Simulation summary

| crystal | space group | system | theory | E$_{f}$ [eV] |
|---|---|---|---|---|
| antiperovskite InNi$_{3}$N | - | neutral N vacancy ($\mathrm{V_{N}}$), at the N-rich extreme | r²SCAN | 0.54 |
| Hf2TaSnS8 | P3m1 | neutral S vacancy (site 7 of 8), 48-atom cell, from the pure elements | r²SCAN+D3(BJ) | 4.57 |